Calculated properties

DFT (r2SCAN) predicts that the (105) surface of MnFe6CoRhPt in P4mm has a surface energy σ of 2.31 J m-2.

DFT (r2SCAN) gives CaAgZnSn2 in I-4m2 a calculated density of 6.23 g/cc.

DFT (r2SCAN) gives Pd6AgGe in P4/mmm an optical absorption per unit volume of a small spherical particle in water between 400 and 700 nm of 17 μm²/μm³ and an optical absorption per unit volume of a small spherical particle in water between 700 and 1350 nm of 4.7 μm²/μm³.

DFT (r2SCAN) predicts that Cu2SO4 in C2/c has a phonon free energy at 50 K of 78 meV atom⁻¹, a phonon free energy at 100 K of 75 meV atom⁻¹, a phonon free energy at 200 K of 61 meV atom⁻¹, a phonon free energy at 298 K of 41 meV atom⁻¹, a phonon free energy at 600 K of -55 meV atom⁻¹ and a phonon free energy at 1000 K of -236 meV atom⁻¹.

DFT (r2SCAN) predicts that TiAl2 in I41/amd (at 300 K) has a median mean free path of heat-carrying phonons of 26 nm, a median v_g of heat-carrying phonons of 3.6 km/s and a median relaxation time of heat-carrying phonons of 9.1 ps.

hybrid DFT (HSE06) gives NaAlHf2O6 in R3 a maximum phonon frequency at Γ (simulation cell) of 811.1 cm^-1.

DFT (r2SCAN) gives a v_Ca^0 center in Ca2Y2Au3 in R-3m (28-atom supercell) a N(E) within ~0.4 eV of E_F of 0.749 states/eV per atom.

r²SCAN+rVV10 gives Rb3TeBr in Pnma a nearest-neighbour Rb–Br distance of 3.25 Å and a nearest-neighbour Rb–Te distance of 3.54 Å.

DFT (PBEsol) gives Ta3P5 in Cmcm (biaxially strained by +3% in the (010) plane) (remark: doubtful: it relaxed to a cell whose proportions differ from the given one's by over 8%) a softest optical mode frequency at q = 0 (negative if unstable) of 38.81 cm^-1.

r²SCAN+rVV10 shifted to the HSE06 gap predicts that Ag2InGaTe4 in I-4 has a theoretical absorption onset relative to the band gap of 0.11 eV, an optical absorption edge at 10 μm⁻¹ (direct transitions only) of 2.15 eV, an α at 589 nm (direct transitions only) of 9.1 per μm and an ideal solar conversion efficiency of a 0.5 micron thick PV cell without phonon-assisted absorption of 29.8 %.

r²SCAN+rVV10 gives GeSeF in C2/m a hole effective mass at 4 degrees from the direction perpendicular to the bc plane of 0.44 m0, a m_h at 4° to [001] of 1.4 m0 and an effective hole mass parallel to b of 2.2 m0.

DFT (r2SCAN) predicts that Ba3Al2N4 in Pnna (300 K) has a median speed of heat-carrying phonons along the lowest-κ direction of 1.6 km/s and a median heat-carrier lifetime in the least thermally conductive direction of 8.5 ps.

r²SCAN + SOC predicts that electrons in the conduction band of Sr3AlAs3 in Cmce has a (PF/τ)_max (300 K, abs(S) ≥ 100 μV/K) of 3.0 ×10¹⁰ W/(m K² s) and a (PF/τ)_max (600 K, abs(S) ≥ 100 μV/K) of 11 ×10¹⁰ W/(m K² s).

r²SCAN+U predicts that Fe2O3 in Ia-3 (300 K) has a κ_lat of 10 W m-1 K-1, a lattice thermal conductivity without isotope scattering of 10 W m-1 K-1, a phonon thermal conductivity for a grain size of 100 nm of 6.2 W m-1 K-1, a phononic thermal diffusivity of 3.4 mm²/s, an isochoric heat capacity per unit volume of 3.06 MJ/(m³ K) and a mode-heat-capacity-weighted average anharmonic linewidth as a percentage of frequency of 2.2. In experiments on Fe2O3 (hematite, R-3c), the thermal conductivity is 11.28 W/(m K) (293 K).

hybrid DFT (HSE06) gives a Cr_Nb center in Ba3SrNb2O9 in P-3m1 (sublattice concentration 1/4) a theoretical largest E_g near the Fermi energy of 2.268 eV, a theoretical gap between the highest occupied and lowest unoccupied levels of 2.268 eV, a total spin magnetic moment of the cell of 1 Bohr magnetons and a highest spin moment of any atom of 1.032 Bohr magnetons.

r²SCAN+rVV10 gives an InGaSb2(100) [zincblende (110)]/BeTe(110) junction an ideal work of separation (W_sep) of 0.343 J m-2, a shortest interfacial contact distance of 2.33 Å and a dipole potential step across the interface of -0.0300 eV.

r²SCAN+rVV10 predicts that VO2(IO3) in Cc has a hole effective mass at 5 degrees from the direction perpendicular to the bc plane of 2.0 m0, a m_h at 5° to [001] of 2.9 m0 and an effective hole mass parallel to b of 47 m0.

r²SCAN+rVV10 predicts that BiSnGeO5 in I41 has a total magnetic moment per atom of 0.00 Bohr magnetons per atom.

r²SCAN with HSE06 band edges gives a Sn_Ga center in LiGaSi2O6 clinopyroxene in C2/c (Δμ at the growth limit of lowest defect ΔH_f) (remark: The perfect crystal gains by a distortion that a defect or a carrier set off in another calculation, so it is probably unstable at 0 K, and these numbers are for the undistorted form) a formation energy with the Fermi level at midgap of -0.01 eV.

DFT (r2SCAN) gives the (001) facet of Sc2WMn3 in C2/m (terminated by a half layer of Mn over Sc) a mean in-plane tensile surface stress of 1.2 N/m.

DFT (r2SCAN) predicts that LiClF4 in I-4 has a total magnetic moment per atom of 0.00 Bohr magnetons per atom.

r²SCAN+rVV10 gives Ba2SiS in Cmcm a lightness in the CIE L*a*b* color space of 60, an a* (CIELAB colour) of 1, a CIELAB b* of -3 and a CIELAB chroma C* of 3.

r²SCAN+rVV10 predicts that the (10-10) facet of MgFe2 in P63/mmc (4.1 Å thick film) has a WF of 3.93 eV.

r²SCAN+rVV10 predicts that Sr2Ir3O8 in P4132 has a ΔE_f of -1.42 eV/atom.

DFT (PBEsol) predicts that La2Y2Zn3Ga in R3m has a ΔE_f of -0.37 eV/atom.

DFT (PBEsol) predicts that CoFe7B4 in Amm2 has a N(E) within ~0.4 eV of E_F of 0.871 states/eV per atom, a spin polarisation in the vicinity of the Fermi level of -9.78 % and a highest spin moment of any atom of 1.839 Bohr magnetons.

HSE06 + SOC gives In0.9375Ga0.0625As/In0.9375Al0.0625As0.3125P0.6875 on In0.4375Ga0.5625As(001) a conduction band lineup (In0.9375Al0.0625As0.3125P0.6875 measured from In0.9375Ga0.0625As) of 0.408 eV, a valence band lineup (In0.9375Ga0.0625As measured from In0.9375Al0.0625As0.3125P0.6875) of 0.402 eV, a theoretical E_g(In0.9375Ga0.0625As) of 0.349 eV and a theoretical E_g(In0.9375Al0.0625As0.3125P0.6875) of 1.16 eV.

DFT (r2SCAN) gives SrNiGe3 in I4mm a rigidity modulus of 45.4 GPa, a Young modulus of 115 GPa, a Poisson ratio of 0.27, a calculated density of 6.37 g/cc, an inverse volume compressibility of 83.4 GPa and a universal anisotropy index A^U of 0.07.

hybrid DFT (HSE06) gives Cs2SiF6 in Fm-3m a lattice parameter a of 9.009 Å, a calculated density of 3.706 g/cc, an average nearest-neighbor distance of 2.039 Å, a shortest Si–X distance (X in the first shell) of 1.697 Å and a longest center-to-vertex distance in the Si coordination polyhedron of 1.697 Å. Experimentally, Cs2SiF6 (Fm-3m) has a = 8.89 Å (K2PtCl6 type (J1_1)).

hybrid DFT (HSE06) predicts that MgCdZnSe3 in Cm has a ΔE_f of -1.01 eV/atom.

PET-OMat-S (machine-learned potential) gives Mg2Hg3S5 in R-3m a ΔE_f of -0.51 eV/atom.

DFT (r2SCAN) predicts that Ca2Pd3Au9 in C222 has an avg. Bader vol. (Ca) of 13.1 Å3, an avg. Bader vol. (Pd) of 16.4 Å3 and an avg. Bader vol. (Au) of 20.8 Å3.